Q: What does r2SCAN+rVV10 with HSE06 band edges give for the SrTiO₃(100) [Pm-3m]/AlGaAs₂(100) [P-4m2] [zincblende (110)] heterojunction, coincidence cell 4?
A: The valence band lineup (SrTiO₃ measured from AlGaAs₂) is -2.55 eV and the conduction band lineup (SrTiO₃ measured from AlGaAs₂) is -0.969 eV.

As measured, the interface of InGaZnO4 with Al2O3 has a valence band offset of 0.95 eV (InGaZnO4's edge is the higher, film) and a conduction band offset of 2.35 eV (Al2O3's edge is the higher, film).
Q: What does r2SCAN+rVV10 with HSE06 band edges give for the InGaZnO₄(11-20) [R3m]/Al₂O₃(01-12) [R-3c] heterojunction?
A: The valence band lineup (InGaZnO₄ measured from Al₂O₃) is 0.81 eV and the conduction band lineup (InGaZnO₄ measured from Al₂O₃) is -4.40 eV.